Li₅Ga₄Al₁₁O₁₀N₁₀ in Pmc2₁ | G0W0@r²SCAN | calculated smallest vertical QP gap minus fundamental QP gap (G₀W₀ without e–h interaction): 0.00 eV
VPd₉Ag₂ in P4/mmm | r2SCAN | average volume per atom: 15 Å3/atom
Au₂ZrSn in P4/mmm | r2SCAN | R(450 nm): 47 % | R(550 nm): 52 % | R(633 nm): 51 % | R(650 nm): 51 %
ScPt₂Ag in P4/mmm | r2SCAN | Fermi-level density of states g(EF) in the presence of SOC: 0.16 per eV per atom
VCu₂Bi in Pm | r²SCAN+rVV10 | magnetization M: 0.0 μB/atom
GeBi₄Te₇ in P-3m1, -2.4% axial strain in the [11-20] direction | evGW0@PBEsol | calculated band-gap energy: 0.8 eV; vs measured: unstrained GeBi4Te7 (P-3m1): band gap = 0.22 eV (0 K)
LuCuO₂ in P6₃/mmc, conduction electrons | HSE06 + spin-orbit coupling | thermoelectric power (TEP) at 300 K with doping of 1e+18 per cubic centimetre: -461 uV/K | thermoelectric power (TEP) at 300 K with doping of 1e+19 per cubic centimetre: -269 uV/K | thermoelectric power (TEP) at 300 K with doping of 1e+20 per cubic centimetre: -131 uV/K | thermoelectric power (TEP) at 300 K with doping of 1e+21 per cubic centimetre: -61 uV/K
Ag₂ZrF₆(001) in P4₂/mnm, outermost layer Ag, subsurface 2 F, from the bulk band edges | HSE06 | surface electron affinity: 2.5 eV